First-principles data

We ran r2SCAN meta-GGA on NaCsSeF6 (space group P312) and found that its average volume per atom is 20.2 Å³/atom. We ran r2SCAN meta-GGA on YRh3Si2 (space group Imma) and found that its compression modulus is 188 GPa. We ran r2SCAN+rVV10 on AlBa2SiP (space group P21/m) and found that its shortest Al–P distance is 2.29 Å, its shortest Al–Si distance is 2.52 Å and its shortest Ba–P distance is 3.09 Å. We ran PET-MAD-S 1.6+D3(BJ) (machine-learned potential) on HfRb2F4Br2 (space group C2/m) and found that its compression modulus is 18 GPa. We ran r2SCAN+rVV10 on BiBa2Te (space group Cmcm) and found that its 5p-projected electron count per Ba site in the occupied bands is 6.0, its Ba 5p-band center vs. E_F (occupied states) is -14.13 eV, its 6s-projected electron count per Bi site in the occupied bands is 1.9, its Bi 6s-band center vs. E_F (occupied states) is -10.35 eV, its 6p-projected electron count per Bi site in the occupied bands is 4.3 and its Bi 6p-band center vs. E_F (occupied states) is -1.79 eV. We ran HSE06 + SOC on p-type transport in CaV2O6 (calcium metavanadate) (space group C2/m) (remark: The holes are so heavy that they may hop rather than move in bands, which the calculation assumes) and found that its thermopower S with 1e+18 carriers/cm³ at 900 K is 893 uV/K, its thermopower S with 1e+19 carriers/cm³ at 900 K is 695 uV/K, its thermopower S with 1e+20 carriers/cm³ at 900 K is 496 uV/K and its thermopower S with 1e+21 carriers/cm³ at 900 K is 298 uV/K. We ran r2SCAN meta-GGA on RuFe2Hf3 (space group P4/mmm) and found that its abs. cross section per particle volume (small sphere in water, 400–700 nm) is 9.9 μm²/μm³ and its abs. cross section per particle volume (small sphere in water, 700–1350 nm) is 4.9 μm²/μm³. We ran r2SCAN+rVV10 shifted to the HSE06 gap on GaHgSeCl (space group P3m1) and found that its calculated energy difference ΔE (absorption onset minus band gap) is 0.83 eV, its direct absorption onset at α = 10 μm⁻¹ is 2.85 eV, its direct optical absorption coefficient α at λ = 589 nm is 0.00 per μm and its ideal PCE at 0.5 μm absorber thickness (direct transitions only) is 8.1 %. When Sn4Au3ScSr2 (space group P-4m2) is calculated with r2SCAN meta-GGA, the ρλ along the worst axis is 105 ×10⁻¹⁶ Ω m². We ran r2SCAN meta-GGA on TlMgAcH (space group P4/nmm) and found that its 6d-projected electron count per Ac site in the occupied bands is 2.1, its Ac 6d-band center vs. E_F (occupied states) is -2.64 eV, its 5f-projected electron count per Ac site in the occupied bands is 0.4, its Ac 5f-band center vs. E_F (occupied states) is -2.66 eV, its 6s-projected electron count per Tl site in the occupied bands is 1.4 and its Tl 6s-band center vs. E_F (occupied states) is -6.84 eV. When GaCo3Mo2 (space group P63/mmc) is calculated with r2SCAN meta-GGA, the lightness (L*) is 82, the CIELAB a* (+ red, − green) is -2, the b* value is 3 and the chroma C* is 3. When Cu2ZnSnS4 (space group I-42m) is calculated with GW (G0W0 from r2SCAN), the Z factor at the valence band edge is 0.65 and the quasiparticle residue at the bottom of the conduction band is 0.71. We ran r2SCAN+rVV10 on Bi6PtBa2 (space group P-3m1) and found that its ħω_p (intraband, unscreened) is 3.57 eV, its smallest principal value of unscreened ħω_p is 2.97 eV, its lowest volume plasmon energy E_p is 10.26 eV, its localized surface plasmon resonance quality factor −ε_1/ε_2 at 633 nm is 0.42, its percentage of solar radiation absorbed by an opaque slab is 36 % and its T_vis of a 10 nm film is 26 %. When In8Mg (space group I4/mmm) is calculated with r2SCAN meta-GGA, the g(E_F) is 0.34 per eV per atom. We ran r2SCAN+U on PaMnAsO6 (space group P-31c) and found that its m_e* (∥ ab) is 13 m_e and its m_e*[001] is 43 m_e. We ran r2SCAN+rVV10 on Na2CsSbS4 (space group I-42m) and found that its mean atoms-in-molecules (AIM) charge on Cs is 0.80 e, its mean atoms-in-molecules (AIM) charge on Na is 0.86 e, its mean atoms-in-molecules (AIM) charge on Sb is 1.69 e and its mean atoms-in-molecules (AIM) charge on S is -1.05 e.